Calculated properties

crystal; space group; method; result
LaAuZn2Sn; I4mm; HSE; "cell volume (10 atoms) 223.3 Å³; volume per atom 22.33 Å³"
β-tin Si; I41/amd; PBEsol+D3; "unit cell volume 59.62 Å³; number of atoms in the cell 4; volume per atom 14.91 Å³"